Simulation summary

CsRbTa4O10F2 in #119 by DFT (r2SCAN) => conventional cell volume (36 atoms) 581.4 Å³, volume per atom 16.15 Å³